First-principles data

Crystal, Symmetry, Case, Theory, Remark, Result
AgTiLaN, Cmcm, -, PBEsol, -, density of states within about 0.2 eV of the Fermi level 0.570 states/eV per atom
Sn2PbSi5, Cmm2, -, GFN1-xTB (tight binding), -, volume 25.6 Å³/atom
ZrY3N4, Cmmm, -, r²SCAN+rVV10, -, bulk modulus 197 GPa
IrAlBa2O6, Fm-3m, -, HSE06, -, sizes of the largest moments within atomic spheres (Ir) 0.83 μB; sizes of the largest moments within atomic spheres (O) 0.14 μB
Sr2AgMg, Amm2, -, TPSS, doubtful: it includes the strain energy of another functional's geometry, energy of formation -0.11 eV/atom
YCmSe3, Cmcm, -, r²SCAN+rVV10, -, "sizes of spin moments (with spin-orbit coupling, Cm) 6.60 μB"
Tc2Y, P213, NM calculation, r2SCAN, -, density 8.56 g/cm³; cohesive energy 5.69 eV/atom; states at Fermi level 1.044 per eV per atom
HfSe2/ZrSeS heterobilayer, -, -, r²SCAN+rVV10 with HSE06 band edges, this method failed a lab check: barrier for holes, hole barrier from the lower sheet into the upper -0.357 eV
InAlCo4Zr4, C2/m, -, PBEsol, -, volume 16.1 Å³/atom
ZnTi2Hf, P4/mmm, -, r2SCAN, -, calculated band gap 0.00 eV
C5H3ClN6Pd, C2/c, -, r²SCAN+rVV10, -, energy above hull 294 meV/atom; cohesive energy 4.94 eV/atom; density 2.63 g/cm³
Pt4BaAs6, C2/c, -, r2SCAN, -, strongest infrared line 172 cm-1; strongest infrared line's intensity 167 km/mol; total infrared intensity 1465 km/mol; highest polar longitudinal frequency 267 cm-1
YbCrO3, Pnma, -, r2SCAN, -, nearest neighbours (Cr–O) 1.96 Å; nearest neighbours (Yb–O) 2.21 Å
Si3C, C2/m, -, r²SCAN-L, -, density of states within about 0.2 eV of the Fermi level 0.244 states/eV per atom
Mn2BaF6, P-31m, -, r²SCAN+U, -, magnetisation 0.77 T
CeAgCs2Cl6, Fm-3m, -, HSE06, -, calculated band gap 4.74 eV
YSc3Se6, P21/m, "F on Se's site, site 2e at 0.45 0.25 0.11, in the growth that favours it most", r²SCAN with HSE06 band edges, -, formation energy with Fermi level at valence band top (charge +1) -0.60 eV; formation energy with Fermi level at valence band top (charge 0) 0.54 eV
AlRbS2, C2/c, -, LDA, -, volume 25.8 Å³/atom
Ca6P3N, R-3, -, r²SCAN+rVV10, -, hole mass (in the ab plane) 2.7 m_e; hole mass (along c) 2.5 m_e
Tl4AgPu3S8, R-3m, -, r²SCAN+rVV10, -, "electrons per atom (filled shells, Tl 6s) 1.9; band centre from the Fermi level (filled shells, Tl 6s) -4.64 eV; electrons per atom (filled shells, Tl 6p) 0.9; electrons per atom (filled shells, Ag 4d) 9.8; band centre from the Fermi level (filled shells, Ag 4d) -3.26 eV; electrons per atom (filled shells, Pu 6d) 2.2"
Ga5Ag2Mg, Pbam, -, r2SCAN, -, field gradient Vzz (Mg) -1.50 ×10²¹ V/m²; field gradient's asymmetry (Mg) 0.41; quadrupole coupling size (Mg) 7.24 MHz; highest NQR line (Mg) 2.10 MHz; field gradient Vzz (Ag) -4.75 ×10²¹ V/m²; field gradient's asymmetry (Ag) 0.28
SnCaSe2, P4/nmm, -, r²SCAN+rVV10, -, field gradient Vzz (Ca) -0.08 ×10²¹ V/m²; field gradient's asymmetry (Ca) 0.00; quadrupole coupling size (Ca) 0.079 MHz; highest NQR line (Ca) 0.017 MHz; field gradient Vzz (Sn) 6.69 ×10²¹ V/m²; field gradient's asymmetry (Sn) 0.00
ZnAg2GeTe4, I-4, -, HSE06 with spin–orbit coupling, -, "undoped Seebeck coefficient (a, 600 K) -197 μV/K; undoped Seebeck coefficient (a, 900 K) -94 μV/K; undoped Seebeck coefficient (c, 600 K) -42 μV/K; undoped Seebeck coefficient (c, 900 K) 42 μV/K"
Al2ZnPt3, P4/mmm, -, r2SCAN, -, permittivity at 633 nm (ε1) -2.5; permittivity at 633 nm (ε2) 8.7
Fe3MnZr4, P4/mmm, -, HSE06, -, energy of formation 0.30 eV/atom
AlCuRuPt, P42/mmc, keeping the PtAgCuAl lattice, r2SCAN, -, density of states within about 0.2 eV of the Fermi level 1.254 states/eV per atom
BiInLa4N, Cmcm, -, r²SCAN+rVV10, -, states at Fermi level with spin-orbit coupling 0.74 per eV per atom
NdCd(100)/Y3Al5O12(100) stack, -, -, r²SCAN+rVV10 with HSE06 band edges, this method failed a lab check: a barrier's change between two metals on one substrate; 4f levels left out, electron barrier 1.04 eV; hole barrier 5.20 eV
WMg3O6, R-3, -, r2SCAN, -, energy of formation -2.75 eV/atom
hafnium mononitride(10-11) surface, P63/mmc, -, r2SCAN, -, surface energy 2.33 J/m2
Ga5AgBa7Se15, P31c, -, r²SCAN+rVV10, -, gap slope with pressure 54.9 meV/GPa; calculated gap slope with log volume -1.86 eV; calculated least direct gap slope with log volume -1.86 eV; hydrostatic bulk modulus 33.9 GPa
Zn2Pt3Li4(110) surface, Cccm, -, r²SCAN+rVV10, -, work function 3.63 eV